DFT results

At the r²SCAN level, SrY3HfN5 (space group C2/m) shows a unit cell volume of 581.2 Å³ and a number of atoms in the cell of 40.
At the HSEsol level, Mg2TeO5 (space group Cmcm) shows a cell volume (32 atoms) of 381.4 Å³.
According to GGA-PBE, Sr2RuSi3 (space group Fmmm) has a unit cell volume (48 atoms) of 1129 Å³.
According to GGA-PBE, PbCl4 (space group P21/c) has a cell volume (Z = 2) of 334.4 Å³ and a volume per atom of 33.44 Å³.
According to PET-OMAD-S+D3(BJ) (machine-learned potential), Zn4SO3 (space group P-43m) has a unit cell volume of 104.8 Å³ and a number of atoms in the cell of 8.
According to WC, MgLuCu2 (space group Fm-3m) has a unit cell volume of 271.4 Å³, a number of formula units Z of 4 and a volume per atom of 16.96 Å³.
At the r2SCAN+rVV10 level, IrPtP (space group F-43m) shows a volume of the conventional unit cell of 175.7 Å³ and a number of atoms in the cell of 12.
At the HSE level, ordered Sr0.5Ca0.5O (space group P-3m1) shows a cell volume V of 244.7 Å³, a number of atoms in the cell of 16 and a volume per atom of 15.29 Å³.
At the EAM (force field) level, Fe2CoAl (space group P4/mmm) (remark: doubtful: it relaxed to a cell whose proportions differ from the given one's by over 8%) shows a cell volume V (Z = 1) of 49.64 Å³ and a volume per atom of 12.41 Å³.
According to r2SCAN+U, ZnFeScO4 (space group P4_122) has a unit cell volume (Z = 4) of 316.1 Å³.
At the MACE-MPA-0 (machine-learned potential) level, Rb2PbO2 (space group P2_12_12_1) shows a unit cell volume (Z = 4) of 526.7 Å³ and a volume per atom of 26.34 Å³.
According to HSE, In3B2P2As3 (space group R3m) has a volume of the unit cell (hexagonal axes, 30 atoms) of 637.3 Å³.
At the HSE level, Rb2KTcO4 (space group I-4) shows a unit cell volume of 331.0 Å³ and a number of atoms in the cell of 16.
According to GGA-PBEsol, Ni2CuAl5 (space group Pm) has a unit cell volume of 105.8 Å³, a number of formula units Z of 1 and a volume per atom of 13.23 Å³.
According to r2SCAN+D3(BJ), GeSeS (space group Pc) has a volume of the conventional unit cell (12 atoms) of 312.7 Å³ and a volume per atom of 26.06 Å³.
At the HISS level, Sr2ZnAl6 (space group C2/m) shows a cell volume (Z = 2) of 390.3 Å³.
At the GFN1-xTB (tight binding) level, InGa3P3Sb (space group R3m) shows a volume of the unit cell (hexagonal axes) of 588.9 Å³ and a number of formula units Z of 3.
According to r2SCAN+rVV10, TiNb2 (space group P-3m1) has a cell volume V (Z = 4) of 211.4 Å³.
At the r²SCAN level, Os2Au3Al3 (space group P4/mmm) shows a unit cell volume (Z = 1) of 120.6 Å³.
At the MACE-MPA-0 (machine-learned potential) level, HfTa2CN2 (space group I4mm) shows a cell volume of 135.4 Å³ and a number of formula units Z of 2.
According to MACE-MPA-0 (machine-learned potential), A15 V3Sn (space group Pm-3n) has a unit cell volume (Z = 2) of 122.3 Å³.
At the HSE level, Na2Li3RuO4 (space group C2) shows a volume of the unit cell (Z = 2) of 233.5 Å³.
At the DFT-LDA level, MgCdHg4S6 (space group Cm) shows a conventional cell volume of 582.0 Å³ and a number of formula units Z of 2.
At the PET-OMAD-S (machine-learned potential) level, C49 TiSi2 (space group Cmcm) shows a unit-cell volume of 167.0 Å³, a number of formula units Z of 4 and a volume per atom of 13.91 Å³.
According to r²SCAN, Cu2ZnIn2Se5 (space group Cm) has a unit-cell volume of 484.3 Å³, a number of atoms in the cell of 20 and a volume per atom of 24.22 Å³.
At the DFT-LDA level, GeO2 (space group P6422) shows a volume of the unit cell (9 atoms) of 144.8 Å³.
According to GGA-PBEsol, ZrTi2NbN4 (space group R3m) has a unit cell volume (hexagonal axes) of 245.2 Å³ and a number of formula units Z of 3.
At the r²SCAN level, Zr2Mo2GeC3 (space group P6_3/mmc) shows a cell volume V (Z = 2) of 208.5 Å³ and a volume per atom of 13.03 Å³.
At the r²SCAN level, tin monosulfide (space group P2_13) shows a cell volume of 221.4 Å³ and a number of atoms in the cell of 8.
According to MACE-MPA-0 (machine-learned potential), CaCuSi2 (space group P6_3/mmc) has a cell volume of 145.7 Å³, a number of atoms in the cell of 8 and a volume per atom of 18.21 Å³.
According to HSE, La2CF2 (space group P-3m1) has a volume of the unit cell of 90.70 Å³, a number of formula units Z of 1 and a volume per atom of 18.14 Å³.
At the GGA-PBE level, ordered AlAs0.2Sb0.8 (space group Imm2) shows a unit cell volume of 576.2 Å³, a number of atoms in the cell of 20 and a volume per atom of 28.81 Å³.